DFT results

DFT (r2SCAN) gives intermetallic WNi₆Pd (P4/mmm, tetragonal) a volume of the conventional unit cell of 93.12 Å³ and a number of formula units Z of 1.